Calculated properties

diamond (C), V(C)-O(C) complex | hybrid DFT (HSE06) | transition level above valence band (-1/-2) 4.89 eV | transition level below conduction band (-1/-2) 0.42 eV
Cd2GeP4 (Pnma), V(Cd) center | hybrid DFT (HSE06) (remark: further charges may be stable) | transition level above valence band (0/-1) 0.04 eV | transition level below conduction band (0/-1) 1.22 eV | transition level above valence band (-1/-2) 0.16 eV | transition level below conduction band (-1/-2) 1.10 eV
Mg2CdZnSe4 (I-42m), Al on Zn's site | hybrid DFT (HSE06) | transition level above valence band (+1/0) 2.68 eV | transition level below conduction band (+1/0) 0.04 eV
KCuS (Pnma), Mn(Cu) center | hybrid DFT (HSE06) | transition level above valence band (+1/0) 1.26 eV | transition level below conduction band (+1/0) 1.68 eV